Calculated properties

* Ba2SrUO6 [P21/c]: r2SCAN cell volume (20 atoms) 348.6 Å³
* Al2PSb [I-42d]: r2SCAN cell volume 393.0 Å³, number of formula units Z 4
* MgCdSn2O6 [R3]: HSE06 volume of the unit cell (hexagonal axes) 362.9 Å³, number of formula units Z 3
* CuAl31Sn16Te16 [P2]: HSEsol volume of the conventional unit cell (Z = 1) 1876 Å³, volume per atom 29.32 Å³
* Cd2Hg2S3Te [Pm]: PBEsol+D3(BJ) unit cell volume 210.6 Å³, number of formula units Z 1, volume per atom 26.32 Å³
* ScPd7 [Fm-3m]: r2SCAN unit cell volume 488.3 Å³, number of formula units Z 4, volume per atom 15.26 Å³
* Sr2CdAs2 [Cmc21]: HSE06+D3 unit cell volume 544.0 Å³, number of formula units Z 4, volume per atom 27.20 Å³
* AlCl3 (aluminium chloride) [C2/m]: r2SCAN+rVV10 cell volume 351.7 Å³, number of atoms in the cell 16